Simulation summary

Calculations on amorphous Hf74La17Si9 oxide with r2SCAN+rVV10 (remark: a learned potential made the glass; this method failed its lab check; its conductivities tend to be low) yield a κ$_{AF}$ at 100 K of 0.396 W m-1 K-1, a κ$_{AF}$ at 150 K of 0.538 W m-1 K-1, a κ$_{AF}$ at 200 K of 0.644 W m-1 K-1, a κ$_{AF}$ at 250 K of 0.721 W m-1 K-1, a κ$_{AF}$ at 400 K of 0.844 W m-1 K-1 and a κ$_{AF}$ at 500 K of 0.882 W m-1 K-1.